Computed values

Formula; Space group; System; Method; Result
Ca2SiS4; Pnma; Al on Si's site; the study of a defect (r²SCAN, along one configuration coordinate); "room-temperature width of the acceptor's emission band 0.53 eV; defect's Huang-Rhys factor 27.9"
Li2CuI3; Cmc21; Te on I's site; the study of a defect (r²SCAN, along one configuration coordinate); "room-temperature width of the acceptor's emission band 0.31 eV; defect's Huang-Rhys factor 9.2"
ordered AlAs0.2P0.8; Cmc21; substitutional Si on the P site (SiP); the study of a defect (r²SCAN+rVV10, along one configuration coordinate); "room-temperature width of the acceptor's emission band 0.26 eV; defect's Huang-Rhys factor 4.7"
Cu6Mg3As4S12; R3; substitutional Ni on the Cu site (NiCu); the study of a defect (r²SCAN, along one configuration coordinate); room-temperature width of the acceptor's emission band 0.18 eV
Li5Ag3Sn4O12; C2/m; Pd on Ag's site; the study of a defect (r²SCAN+rVV10, along one configuration coordinate); "room-temperature width of the acceptor's emission band 0.40 eV; defect's Huang-Rhys factor 4.6"